Computed values

cubic Al(111) on a triclinic Mg$_2$V$_2$O$_7$(001) substrate, coincidence cell 2 by r2SCAN+rVV10 -> smallest cross-interface atomic separation 1.86 Å, dipole potential step across the interface -0.285 eV
orthorhombic ordered Mg$_{0.5}$Zn$_{0.5}$Al$_2$ [Cmc2$_1$] by DFT-r2SCAN -> mean atomic volume 16.6 Å3/atom
hexagonal NiY$_2$Ge$_3$ [P6/mmm] by DFT-HSE06 -> density of electronic states g(E) within roughly 0.4 eV on either side of the Fermi level 0.289 states/eV per atom
Sc3Ir5B2 [P4/mbm] by DFT-r2SCAN -> average volume of scandium atoms by Bader partitioning 9.4 Å³, average volume of iridium atoms by Bader partitioning 19.7 Å³, average volume of boron atoms by Bader partitioning 6.5 Å³
monoclinic SrGe$_2$F$_6$ (110) [C2/m], F-terminated, with Ge beneath, from the bulk band edges by r2SCAN+rVV10 -> surface IP 6.51 eV
orthorhombic FeAsS [Pmn2$_1$] by DFT-r2SCAN -> NN Fe–S separation 2.25 Å, NN Fe–As separation 2.32 Å
tetragonal P$_3$S$_3$O$_2$ [I4/mmm] by MACE-MPA-0+D3(BJ) (machine-learned potential) -> softest optical mode frequency at q = 0 (negative if unstable) -465.5 cm-1
cubic Ni$_2$Sc$_2$Se$_7$ [Fd-3m] by rev-vdW-DF2 -> density of electronic states g(E) within roughly 0.4 eV on either side of the Fermi level 0.418 states/eV per atom
defect chalcopyrite Ga$_2$ZnS$_4$ by DFT-HSE06 -> calculated smallest direct gap 3.49 eV, ρ 3.71 g/cm^3 [experiment: density 3.8 g/cm³ (defect chalcopyrite, structure assignment uncertain)]
monoclinic NbZr$_2$Sc$_3$N$_6$ [C2/m] by DFT-r2SCAN -> stiffness coefficient c$_{46}$ 20.7 GPa
a-HZO (Zr:Hf = 58:42) by r2SCAN+rVV10 (remark: a learned potential made the glass) -> mass density 7.185 g/cm^3, Young's modulus 140.994 GPa, ⟨CN_cation⟩ 6.550, bond length averaged over all bonds 2.129 Å, energy of formation from the elements -3.685 eV atom⁻¹
BaMg5Bi4 [P-3m1], Bi vacancy, site 2d at 1/3 2/3 0.4 by r2SCAN+rVV10 with HSE06 band edges -> unpaired electron number in the q = +1 state 0.00, unpaired electron number in the q = 0 state 1
orthorhombic Ga$_3$PtSc$_2$ [Pmm2] by DFT-r2SCAN -> real dielectric function ε$_1$(633 nm) -0.51, imaginary part of the relative permittivity at 633 nm 18
wurtzite GaN, As–Sn defect pair (AsN–SnGa) by DFT-HSE06 -> net spin magnetic moment m$_s$ at defect charge +1 0 Bohr magnetons
orthorhombic SiS$_2$, Al-for-Si substitution (AlSi) by r2SCAN+rVV10, against HSE06's band edges -> acceptor transition level relative to the valence band maximum 1.00 eV, depth of the deepest CTL from the closest band edge 1.00 eV
hexagonal ordered In$_{0.25}$Al$_{0.75}$Te [P6$_3$mc] by DFT-HSE06 -> calculated smallest direct gap 2.00 eV, calculated band gap with SOC 1.28 eV, calculated direct gap E$_g$,dir with spin-orbit coupling included 1.89 eV
Li2CdSiO4 [Pmn21], In substituting for Si, 1 in 4 by DFT-r2SCAN -> total spin magnetic moment of the cell 1 Bohr magnetons, largest single-site spin moment (m$_{max}$) 0.299 Bohr magnetons
Nb3V3Ir2 [Pmm2] by DFT-r2SCAN -> mean atomic volume 15.4 Å3/atom
tetragonal Ga$_2$Ir$_4$NiFe [P4/mmm] by DFT-r2SCAN -> average volume of iron atoms by Bader partitioning 9.1 Å³, average volume of nickel atoms by Bader partitioning 9.6 Å³, average volume of iridium atoms by Bader partitioning 17.4 Å³, average volume of gallium atoms by Bader partitioning 9.7 Å³
tetragonal Mo$_2$Ba$_3$O$_7$ (105) [I4/mmm], O-terminated, with half a plane of O, O and Ba beneath by r2SCAN+U -> Δz of surface O (positive away from the slab center) -0.34 Å
trigonal Cu$_2$Pt(NH$_3$)$_2$(CN)$_6$ [P-3m1] by r2SCAN+rVV10 shifted to the HSE06 gap -> photon energy at which the direct absorption coefficient reaches 1 μm⁻¹ 3.85 eV, calculated onset–gap separation (E$_{onset}$ − E$_{gap}$) 0.01 eV, photon energy at which the direct absorption coefficient reaches 10 μm⁻¹ 3.96 eV, direct contribution to the absorption coefficient at 589 nm 0.00 per μm, ideal solar conversion efficiency of a 0.5 micron thick PV cell without phonon-assisted absorption 0.2 %
rhombohedral Mn$_2$Ca$_3$O$_5$ [R-3m], ion: H, by: interstitial, directions: 1 by r2SCAN (on a learned potential's structures, which DFT didn't relax again where its forces were small, with any size correction from that potential's own relaxations) -> interstitial H migration barrier along the lowest-energy path 0.47 eV
Ba3SnS4 [Pm-3m] by r2SCAN+rVV10 -> E$_f$ -1.90 eV atom⁻¹
monoclinic MnBiO$_3$ [C2/c] by r2SCAN+U shifted to the HSE06 gap -> principal index of refraction at λ = 589 nm with vibration direction 23° from c 2.83, refractive index along the b axis at 589 nm 2.99, index of refraction at 589 nm along a principal axis tilted 44° from a 3.11